Task: estimate the DFT-r2SCAN result for BiIn2MoO8 [Cmmm].
Answer: indium 5p occupation number per atom 0.7, centroid of the occupied In 5p PDOS (E_F = 0) -4.27 eV, molybdenum 4d occupation number per atom 3.3, centroid of the occupied Mo 4d PDOS (E_F = 0) -5.05 eV, oxygen 2p occupation number per atom 4.9 and centroid of the occupied O 2p PDOS (E_F = 0) -3.30 eV

Q: What does r2SCAN+rVV10 give for Ta2Hg3K2S8 [C2, no. 5]?
A: The potassium 3p occupation number per atom is 6.0, the occupied K 3p band center relative to the valence band maximum is -13.14 eV, the mercury 5d occupation number per atom is 9.9, the occupied Hg 5d band center relative to the valence band maximum is -6.26 eV, the tantalum 5d occupation number per atom is 3.6 and the sulfur 3p occupation number per atom is 4.7.

Q: What does DFT-r2SCAN give for zinc chromate(VI) (ZnCrO4) [Cmcm, no. 63]?
A: The zinc 3d occupation number per atom is 9.9, the occupied Zn 3d band center relative to the valence band maximum is -4.36 eV, the chromium 3d occupation number per atom is 3.9, the occupied Cr 3d band center relative to the valence band maximum is -4.00 eV, the oxygen 2p occupation number per atom is 4.8 and the occupied O 2p band center relative to the valence band maximum is -2.72 eV.

Task: estimate the r2SCAN+rVV10 result for La4Sb3Se [P2/c].
Answer: lanthanum 5d occupation number per atom 2.0, lanthanum 4f occupation number per atom 0.2, centroid of the occupied La 4f PDOS (E_F = 0) -1.94 eV, antimony 5s occupation number per atom 1.5, centroid of the occupied Sb 5s PDOS (E_F = 0) -9.08 eV and antimony 5p occupation number per atom 3.7

Q: What does DFT-r2SCAN give for HgGeTeO6 [P312, no. 149]?
A: The mercury 5d occupation number per atom is 9.9, the occupied Hg 5d band center relative to the valence band maximum is -4.30 eV, the germanium 4s occupation number per atom is 0.6, the occupied Ge 4s band center relative to the valence band maximum is -7.85 eV, the germanium 4p occupation number per atom is 0.9 and the occupied Ge 4p band center relative to the valence band maximum is -4.72 eV.

Task: estimate the r2SCAN+rVV10 result for HgCdTe2 [Pbcn].
Answer: tellurium 5p occupation number per atom 4.8 and occupied Te 5p band center relative to the valence band maximum -1.85 eV

Task: estimate the DFT-r2SCAN result for ScY3K4O8 [R-3m, no. 166].
Answer: oxygen 2p occupation number per atom 5.1 and occupied O 2p band center relative to the valence band maximum -1.12 eV

Task: estimate the DFT-r2SCAN result for Cu5Pt4Rh [P-1, no. 2].
Answer: rhodium 4d occupation number per atom 8.3, centroid of the occupied Rh 4d PDOS (E_F = 0) -2.60 eV, platinum 5d occupation number per atom 9.1, centroid of the occupied Pt 5d PDOS (E_F = 0) -3.35 eV, copper 3d occupation number per atom 9.7 and centroid of the occupied Cu 3d PDOS (E_F = 0) -2.50 eV

Q: What does r2SCAN+U give for CaNi2TeO6 [R3]?
A: The oxygen 2p occupation number per atom is 5.1 and the occupied O 2p band center relative to the valence band maximum is -2.78 eV.

Q: What does DFT-r2SCAN give for Mn5GeB2 [I4/mcm, no. 140]?
A: The boron 2p occupation number per atom is 2.8 and the centroid of the occupied B 2p PDOS (E_F = 0) is -4.53 eV.

Q: What does r2SCAN+rVV10 give for C14H8F6N2 [P21/c, no. 14]?
A: The carbon 2p occupation number per atom is 2.6, the occupied C 2p band center relative to the valence band maximum is -5.08 eV, the hydrogen 1s occupation number per atom is 0.7, the occupied H 1s band center relative to the valence band maximum is -5.66 eV, the nitrogen 2p occupation number per atom is 3.1 and the occupied N 2p band center relative to the valence band maximum is -4.09 eV.

Q: What does DFT-r2SCAN give for TiNiPd [C2/m]?
A: The titanium 3d occupation number per atom is 2.8, the centroid of the occupied Ti 3d PDOS (E_F = 0) is -2.30 eV, the nickel 3d occupation number per atom is 8.8, the centroid of the occupied Ni 3d PDOS (E_F = 0) is -1.95 eV, the palladium 4d occupation number per atom is 9.3 and the centroid of the occupied Pd 4d PDOS (E_F = 0) is -3.45 eV.

Q: What does DFT-r2SCAN give for BiAlNi2Zr2 [I-42d, no. 122]?
A: The zirconium 4d occupation number per atom is 3.1, the occupied Zr 4d band center relative to the valence band maximum is -1.80 eV, the nickel 3d occupation number per atom is 8.8, the occupied Ni 3d band center relative to the valence band maximum is -1.89 eV, the aluminum 3p occupation number per atom is 2.5 and the occupied Al 3p band center relative to the valence band maximum is -1.68 eV.

Q: What does DFT-r2SCAN give for PuCe4S10 [I4/m, no. 87]?
A: The cerium 5d occupation number per atom is 2.0, the cerium 4f occupation number per atom is 1.1, the occupied Ce 4f band center relative to the valence band maximum is -0.90 eV, the plutonium 6d occupation number per atom is 2.3, the plutonium 5f occupation number per atom is 5.1 and the occupied Pu 5f band center relative to the valence band maximum is -1.24 eV.

Q: What does DFT-r2SCAN give for Ga31Mo6 [P-1, no. 2]?
A: The molybdenum 4d occupation number per atom is 5.7, the centroid of the occupied Mo 4d PDOS (E_F = 0) is -2.90 eV, the gallium 4s occupation number per atom is 1.1, the centroid of the occupied Ga 4s PDOS (E_F = 0) is -6.57 eV, the gallium 4p occupation number per atom is 1.9 and the centroid of the occupied Ga 4p PDOS (E_F = 0) is -4.09 eV.

Task: estimate the DFT-r2SCAN result for Ni6Zn5Sn [Cmmm].
Answer: nickel 3d occupation number per atom 9.0, centroid of the occupied Ni 3d PDOS (E_F = 0) -1.93 eV, zinc 3d occupation number per atom 10, centroid of the occupied Zn 3d PDOS (E_F = 0) -7.58 eV, tin 5s occupation number per atom 1.5 and centroid of the occupied Sn 5s PDOS (E_F = 0) -8.82 eV

Task: estimate the DFT-r2SCAN result for CuNi4La2B4 [C2/m, no. 12].
Answer: lanthanum 5d occupation number per atom 2.2, centroid of the occupied La 5d PDOS (E_F = 0) -2.92 eV, lanthanum 4f occupation number per atom 0.2, centroid of the occupied La 4f PDOS (E_F = 0) -2.11 eV, nickel 3d occupation number per atom 8.8 and centroid of the occupied Ni 3d PDOS (E_F = 0) -2.32 eV

Q: What does r2SCAN+rVV10 give for In3HfBr7 [Cm]?
A: The indium 5s occupation number per atom is 1.9, the occupied In 5s band center relative to the valence band maximum is -2.78 eV, the indium 5p occupation number per atom is 0.9, the hafnium 5d occupation number per atom is 2.5, the bromine 4p occupation number per atom is 5.3 and the occupied Br 4p band center relative to the valence band maximum is -2.96 eV.

Q: What does r2SCAN+rVV10 give for C3H10Cl2N2 [P21/c, no. 14]?
A: The chlorine 3p occupation number per atom is 5.4 and the occupied Cl 3p band center relative to the valence band maximum is -1.36 eV.

Task: estimate the DFT-r2SCAN result for TaRu3P2 [Pmc21].
Answer: tantalum 5d occupation number per atom 4.0, centroid of the occupied Ta 5d PDOS (E_F = 0) -3.43 eV, ruthenium 4d occupation number per atom 7.3, centroid of the occupied Ru 4d PDOS (E_F = 0) -3.23 eV, phosphorus 3p occupation number per atom 3.4 and centroid of the occupied P 3p PDOS (E_F = 0) -5.92 eV

Q: What does r2SCAN+rVV10 give for C10H18N4O6 [P-1]?
A: The nitrogen 2p occupation number per atom is 3.9 and the occupied N 2p band center relative to the valence band maximum is -5.07 eV.

Task: estimate the DFT-r2SCAN result for PtNi3Sc2Si4 [P-4m2, no. 115].
Answer: scandium 3d occupation number per atom 1.9, centroid of the occupied Sc 3d PDOS (E_F = 0) -2.36 eV, nickel 3d occupation number per atom 8.9, centroid of the occupied Ni 3d PDOS (E_F = 0) -2.80 eV, platinum 5d occupation number per atom 8.9 and centroid of the occupied Pt 5d PDOS (E_F = 0) -4.90 eV

Q: What does r2SCAN+rVV10 give for VTcSe4 [Cm]?
A: The vanadium 3d occupation number per atom is 3.9, the centroid of the occupied V 3d PDOS (E_F = 0) is -2.32 eV, the technetium 4d occupation number per atom is 5.8, the centroid of the occupied Tc 4d PDOS (E_F = 0) is -2.99 eV, the selenium 4p occupation number per atom is 4.3 and the centroid of the occupied Se 4p PDOS (E_F = 0) is -3.43 eV.

Task: estimate the DFT-r2SCAN result for RhMgLi2O4 [P2/m, no. 10].
Answer: rhodium 4d occupation number per atom 7.0, centroid of the occupied Rh 4d PDOS (E_F = 0) -3.42 eV, oxygen 2p occupation number per atom 5.1 and centroid of the occupied O 2p PDOS (E_F = 0) -3.51 eV

Q: What does DFT-r2SCAN give for Y6P2SeS3 [C2/m, no. 12]?
A: The yttrium 4d occupation number per atom is 2.1, the phosphorus 3p occupation number per atom is 3.9, the centroid of the occupied P 3p PDOS (E_F = 0) is -3.54 eV, the selenium 4p occupation number per atom is 4.6, the centroid of the occupied Se 4p PDOS (E_F = 0) is -5.05 eV and the sulfur 3p occupation number per atom is 4.7.

Task: estimate the DFT-r2SCAN result for Al4AuRhY2 [Amm2, no. 38].
Answer: yttrium 4d occupation number per atom 2.1, centroid of the occupied Y 4d PDOS (E_F = 0) -2.30 eV, rhodium 4d occupation number per atom 8.5, centroid of the occupied Rh 4d PDOS (E_F = 0) -2.73 eV, gold 5d occupation number per atom 9.5 and centroid of the occupied Au 5d PDOS (E_F = 0) -5.95 eV

Task: estimate the r2SCAN+rVV10 result for CsSrScBr6 [P-31c].
Answer: cesium 5p occupation number per atom 6.0, occupied Cs 5p band center relative to the valence band maximum -6.20 eV, scandium 3d occupation number per atom 1.5, bromine 4p occupation number per atom 5.6 and occupied Br 4p band center relative to the valence band maximum -0.94 eV

Q: What does DFT-r2SCAN give for Sc3Ga3Al2 [Cmcm]?
A: The scandium 3d occupation number per atom is 1.9, the centroid of the occupied Sc 3d PDOS (E_F = 0) is -1.55 eV, the gallium 4s occupation number per atom is 1.1, the centroid of the occupied Ga 4s PDOS (E_F = 0) is -6.93 eV, the gallium 4p occupation number per atom is 2.5 and the centroid of the occupied Ga 4p PDOS (E_F = 0) is -2.94 eV.

Q: What does DFT-r2SCAN give for Pd4Y3Ge4 [Immm, no. 71]?
A: The yttrium 4d occupation number per atom is 2.1, the centroid of the occupied Y 4d PDOS (E_F = 0) is -2.62 eV, the palladium 4d occupation number per atom is 9.2, the centroid of the occupied Pd 4d PDOS (E_F = 0) is -3.53 eV, the germanium 4s occupation number per atom is 1.4 and the centroid of the occupied Ge 4s PDOS (E_F = 0) is -9.00 eV.

Task: estimate the DFT-r2SCAN result for Hf2Pd9Sn [P4/mmm].
Answer: hafnium 5d occupation number per atom 2.7, centroid of the occupied Hf 5d PDOS (E_F = 0) -3.55 eV, palladium 4d occupation number per atom 9.3, centroid of the occupied Pd 4d PDOS (E_F = 0) -3.42 eV, tin 5s occupation number per atom 1.4 and centroid of the occupied Sn 5s PDOS (E_F = 0) -7.88 eV

Task: estimate the DFT-r2SCAN result for LiLa2RuO6 [P21/c].
Answer: lanthanum 5d occupation number per atom 1.1, occupied La 5d band center relative to the valence band maximum -3.17 eV, lanthanum 4f occupation number per atom 0.2, occupied La 4f band center relative to the valence band maximum -2.21 eV, ruthenium 4d occupation number per atom 5.5 and occupied Ru 4d band center relative to the valence band maximum -4.20 eV

Task: estimate the DFT-r2SCAN result for IrScCa2O6 [C2/m, no. 12].
Answer: scandium 3d occupation number per atom 1.3, centroid of the occupied Sc 3d PDOS (E_F = 0) -4.20 eV, iridium 5d occupation number per atom 6.3, centroid of the occupied Ir 5d PDOS (E_F = 0) -4.76 eV, oxygen 2p occupation number per atom 5.1 and centroid of the occupied O 2p PDOS (E_F = 0) -3.80 eV